Computed values

- trigonal SiO2(01-11)/CsPbF3(110) interface: r2SCAN+rVV10 work per unit area to separate the interface into two free surfaces 1.03 J/m^2, shortest nearest-neighbour distance across the interface 1.61 Å, interface dipole potential 0.538 eV
- AlPt2Pd3 in Cmmm: r2SCAN product of resistivity and electron mean free path along the least favourable axis 13.0 ×10⁻¹⁶ Ω m²
- rhombohedral lead zirconate in R3m: r2SCAN+rVV10 formation enthalpy -2.76 eV/atom
- I-42d ZnGeAs2(100) on F-43m GaP(100), fit 2: HSE06 (remark: not checked against measurements) valence band lineup (film measured from the substrate) 0.55 eV, conduction band lineup (film measured from the substrate) -0.62 eV